Computed values

[r²SCAN+rVV10] monoclinic C₁₂H₁₂CaN₂O₈ [P2₁/c]: hull distance = 266 meV/atom, cohesive energy = 5.03 eV atom⁻¹, crystal density = 1.75 g/cc